Computed values

| compound | symmetry | functional | result |
|---|---|---|---|
| ordered In0.8Ga0.2P | Imm2, #44 | DFT (PBEsol) | cell volume V 484.2 Å³; number of atoms in the cell 20 |
| Cd3Be3SSe5 | P3m1, #156 | DFT (PBEsol) | cell volume V (Z = 1) 260.5 Å³; volume per atom 21.71 Å³ |